First-principles data

Sn3GaRh4Sr2 (P-4m2)
functional: r2SCAN
volume of the conventional unit cell (10 atoms): 214.5 Å³

NaGeB6 (Cmcm)
functional: r2SCAN
volume of the conventional unit cell: 1242 Å³
number of atoms in the cell: 128

H4ZnO2Br2 (C2/m)
functional: SevenNet-0 (machine-learned potential)
volume of the conventional unit cell (18 atoms): 284.8 Å³

Sn2S3Se (Ima2)
functional: PBEsol
volume of the conventional unit cell: 574.6 Å³
number of atoms in the cell: 24

AuK5CO (R3m)
functional: PBE+D3(BJ)
volume of the conventional unit cell (hexagonal axes, 24 atoms): 780.5 Å³
volume per atom: 32.52 Å³

InBP2 (P3m1)
functional: PBEsol
volume of the conventional unit cell: 70.86 Å³
number of formula units Z: 1
volume per atom: 17.71 Å³

ZnCdO2 (R-3m)
functional: r2SCAN
volume of the conventional unit cell (hexagonal axes, 12 atoms): 135.7 Å³
volume per atom: 11.31 Å³

PbSiO3 (P2/c)
functional: HSE06
volume of the conventional unit cell: 919.8 Å³
number of formula units Z: 12

ZrCuSiAs-type MnLaAsO (P4/nmm)
functional: r2SCAN+rVV10
volume of the conventional unit cell (8 atoms): 151.4 Å³

Ni2RuW (I4/mmm)
functional: r2SCAN
volume of the conventional unit cell (8 atoms): 99.88 Å³

LaInPb6 (Fm-3m)
functional: r2SCAN
volume of the conventional unit cell: 973.1 Å³
number of atoms in the cell: 32

TiNi8 (I4/mmm)
functional: PBEsol
volume of the conventional unit cell (Z = 2): 193.6 Å³
volume per atom: 10.75 Å³

ThLi2GeSeS3 (Pm)
functional: r2SCAN
volume of the conventional unit cell: 177.7 Å³
number of formula units Z: 1

LiYO2 (P6_3/mmc)
functional: LDA
volume of the conventional unit cell (8 atoms): 115.0 Å³

SnCoSb (F-43m)
functional: HSE06
volume of the conventional unit cell (Z = 4): 232.3 Å³

gamma-AlTi (P4/mmm)
functional: vdW-DF2
volume of the conventional unit cell (Z = 1): 33.34 Å³

KF2 (I4/mmm)
functional: r2SCAN+rVV10
volume of the conventional unit cell: 201.4 Å³
number of atoms in the cell: 12

Zr2ScPo4Te2 (C2/m)
functional: r2SCAN+rVV10
volume of the conventional unit cell (18 atoms): 580.5 Å³
volume per atom: 32.25 Å³

Al3N2As (Cmc21)
functional: PBEsol
volume of the conventional unit cell: 322.6 Å³
number of atoms in the cell: 24

RuTiLa2O6 (P2_1/c)
functional: r2SCAN
volume of the conventional unit cell: 247.6 Å³
number of formula units Z: 2

Ga2N (R-3m)
functional: PET-MAD-S 1.6 (machine-learned potential)
volume of the conventional unit cell (hexagonal axes): 230.8 Å³
number of atoms in the cell: 18

Ca2LiN (P-3m1)
functional: r2SCAN
volume of the conventional unit cell (Z = 1): 98.68 Å³

TaRh5Ga4 (P4/mmm)
functional: r2SCAN
volume of the conventional unit cell (Z = 1): 139.1 Å³

Li6NIBr2 (C2/m)
functional: r2SCAN
volume of the conventional unit cell: 398.8 Å³
number of formula units Z: 2